HfB2O5 in P21/c | r2SCAN+rVV10 | elastic constant C33: 468 GPa | elastic constant C44: 161 GPa | elastic constant C66: 138 GPa